| compound | space group | functional | remark | result |
|---|---|---|---|---|
| W$_{2}$Nd$_{2}$O$_{9}$ | P2$_{1}$/c | r²SCAN shifted to the HSE06 gap | 4f levels left out | threshold energy for direct absorption of 1 per micrometer 4.80 eV; theoretical absorption onset relative to the band gap 0.00 eV; threshold energy for direct absorption of 10 per micrometer 4.83 eV; direct absorption coefficient at 589 nm 0.00 per μm; η$_{max}$ of an ideal 0.5 μm thick solar cell (direct transitions only) 0.0 % |
| Pd4Ge3Si | Pm | r2SCAN | - | volume per atom 15.8 Å³/atom |